compound & symmetry & theory & imaginary part of the film's refractive index at 248 nm & 248 nm refractive index (RI) of the film \\
\hline
V7Ge & Pm-3 & r2SCAN, with independent particles & 3.19 & 1.80 \\